Computed values

Calculations on Nd3CuGeS7 (P6_3, no. 173) with r²SCAN yield a ratio of bulk to shear moduli (K/G) of 1.92, a v_l of 4.85 km/s, a transverse wave speed c_T of 2.69 km/s, a Debye-averaged speed of sound of 2.99 km/s, a characteristic Debye temperature Θ of 318 K and a κ_min of 0.73 W m-1 K-1. Calculations on C16H12FeN8 (C2/c, no. 15) with r2SCAN+rVV10 yield a ratio of bulk to shear moduli (K/G) of 3.21, a v_l of 4.08 km/s, a transverse wave speed c_T of 1.92 km/s, a Debye-averaged speed of sound of 2.16 km/s, a characteristic Debye temperature Θ of 294 K and a κ_min of 0.92 W m-1 K-1. With r²SCAN, we obtain for Gd2Mn3Sb4S12 (P-1) a ratio of bulk to shear moduli (K/G) of 1.69, a v_l of 4.03 km/s, a transverse wave speed c_T of 2.32 km/s, a Debye-averaged speed of sound of 2.58 km/s, a characteristic Debye temperature Θ of 274 K and a κ_min of 0.62 W m-1 K-1. Calculations on Sc3PtGa3Ge2 (P-62m, no. 189) with r²SCAN (remark: metallic, and in good metals electrons carry most of the heat) yield a ratio of bulk to shear moduli (K/G) of 2.40, a v_l of 4.77 km/s, a transverse wave speed c_T of 2.47 km/s, a Debye-averaged speed of sound of 2.76 km/s, a characteristic Debye temperature Θ of 317 K and a κ_min of 0.80 W m-1 K-1. With r²SCAN, we obtain for ZrMn4Al (F-43m, no. 216) (remark: metallic, and in good metals electrons carry most of the heat) a ratio of bulk to shear moduli (K/G) of 0.76, a v_l of 4.73 km/s, a transverse wave speed c_T of 3.27 km/s, a Debye-averaged speed of sound of 3.55 km/s, a characteristic Debye temperature Θ of 430 K and a κ_min of 1.0 W m-1 K-1. Calculations on Ti2NiPtAl2 (P-6m2, no. 187) with r²SCAN (remark: metallic, and in good metals electrons carry most of the heat) yield a ratio of bulk to shear moduli (K/G) of 2.67, a v_l of 5.58 km/s, a transverse wave speed c_T of 2.79 km/s, a Debye-averaged speed of sound of 3.13 km/s, a characteristic Debye temperature Θ of 381 K and a κ_min of 1.0 W m-1 K-1. With r²SCAN, we obtain for ZrCuP (I4/mmm, no. 139) (remark: metallic, and in good metals electrons carry most of the heat) a ratio of bulk to shear moduli (K/G) of 2.03, a v_l of 6.05 km/s, a transverse wave speed c_T of 3.30 km/s, a Debye-averaged speed of sound of 3.68 km/s, a characteristic Debye temperature Θ of 443 K and a κ_min of 1.2 W m-1 K-1. Calculations on Mg2FeTeO6 (P1, no. 1) with r2SCAN+U yield a ratio of bulk to shear moduli (K/G) of 2.23, a v_l of 7.00 km/s, a transverse wave speed c_T of 3.71 km/s, a Debye-averaged speed of sound of 4.14 km/s, a characteristic Debye temperature Θ of 557 K and a κ_min of 1.6 W m-1 K-1.